Calculated properties

## NaTiO(AsO4) in P2_1/c
r2SCAN results
volume of the conventional unit cell: 385.6 Å³
number of formula units Z: 4

## ScCu2Al in Fm-3m
r2SCAN results
unit cell volume: 233.6 Å³
number of atoms in the cell: 16

## AuTe2Cl in Cm
r2SCAN results
cell volume V (8 atoms): 232.2 Å³

## AlB2As3 in Imm2
r2SCAN results
unit cell volume (Z = 2): 198.0 Å³
volume per atom: 16.50 Å³